According to HSE, Cs2TeO3 (P-3, #147) has a calculated direct band gap of 4.85 eV.